Calculated properties

1. orthorhombic Ge2MgO5 (space group Pbam, orthorhombic): a fit to the RPA's screening (on r²SCAN's bands) screening parameter μ 1.46 Å⁻¹